DFT results

1. HfWC (hafnium tungsten carbide) (P3m1): DFT (r2SCAN) (remark: doubtful) resistivity ρ at 300 K 90.0 μΩ cm
2. BaCuSeF (P4/nmm): r²SCAN+rVV10 density ρ 6.19 g/cm^3, E_hull (compound itself excluded from the hull) -31 meV atom⁻¹, atomization energy per atom 4.76 eV atom⁻¹
3. MnMoBr6 (R3): r²SCAN+U+rVV10 density ρ 4.69 g/cm^3, E_hull (compound itself excluded from the hull) 35 meV atom⁻¹, total DOS at the Fermi energy 0.76 per eV per atom
4. rutile HfO2 (P42/mnm): PET-OMAD-S (machine-learned potential) C11 192.8 GPa, C12 255.2 GPa, C13 147.6 GPa, C33 462.7 GPa, C44 99.92 GPa, Γ-point frequency of the computational cell's topmost phonon branch 772.6 cm^-1
5. Sr2Cd3P (strontium cadmium phosphide) (P-3m1): DFT (r2SCAN) density ρ 4.95 g/cm^3, E_hull (compound itself excluded from the hull) 88 meV atom⁻¹, atomization energy per atom 2.28 eV atom⁻¹, total DOS at the Fermi energy 0.34 per eV per atom
6. TlBiS2 (R3m): hybrid DFT (HSE06) theoretical E_g (direct) 1.13 eV; vs experimental value: TlBiS2 (R-3m): band gap 0.4 eV
7. Mg3TiN3F (R3m), temperature: 300: Boltzmann equation in PET-MAD, on a structure that the potential relaxed and DFT didn't average phonon thermal conductivity at 300 K from Boltzmann transport with an ML potential 6.31 W/m-K, lattice contribution to the thermal conductivity at 300 K, maximum over all directions (Boltzmann transport, machine-learnt potential) 6.80 W/m-K, lowest principal lattice thermal conductivity (LTC) at 300 K from a phonon BTE calculation with a machine learning potential (MLP) 6.06 W/m-K, ratio of maximum to minimum directional lattice thermal conductivity at 300 K from the Boltzmann transport equation with a machine learning interatomic potential 1.12, average lattice thermal conductivity without isotope scattering at 300 K from the Boltzmann transport equation with a machine-learned interatomic potential 6.40 W/m-K, avg. phonon linewidth/frequency (300 K, BTE, ML potential) 3.7 %
8. YMoI4Br2 (C2): r²SCAN+rVV10 (remark: the magnetic order is undecided) largest site-resolved magnetic moment 2.22 Bohr magnetons, volume magnetization μ_0M 0.09 T, energetic preference for ferromagnetism over the lowest-lying alternative ordering -7.9 meV per magnetic atom
9. CsTaB6O12 (R-3c): r²SCAN+rVV10 density ρ 4.06 g/cm^3, E_hull (compound itself excluded from the hull) 26 meV atom⁻¹, atomization energy per atom 6.76 eV atom⁻¹
10. NaPt2CrO6 (sodium platinum chromium oxide) (P6_3/mcm): r²SCAN+U density ρ 6.70 g/cm^3, E_hull (compound itself excluded from the hull) 44 meV atom⁻¹
11. ScGe2SbSe5 (P3m1), sheet, 1 layer: rev-vdW-DF2 cleaving energy 0.38 J m-2
12. WS2 (tungsten sulfide) (P6_3/mmc), two-dimensional (2D) nanosheet, 3-layer stack: PET-OMat-S+D3(BJ) (machine-learned potential) cleaving energy 0.55 J m-2
13. rock-salt HfN (Fm-3m): DFT (PBEsol) (remark: without LO-TO splitting) ω_max(Γ) 510 cm^-1
14. Ti6IrGe (F4132): DFT (r2SCAN) ΔH_f -0.58 eV atom⁻¹
15. Ti2O2N (P-3m1): r²SCAN+rVV10 (remark: the magnetic order is undecided) magnetic moment 0.12 μB per atom
16. Ca3InH (calcium indium hydride) (Pm-3m): DFT (r2SCAN) density ρ 3.17 g/cm^3, E_hull (compound itself excluded from the hull) 64 meV atom⁻¹, atomization energy per atom 2.64 eV atom⁻¹, total DOS at the Fermi energy 0.48 per eV per atom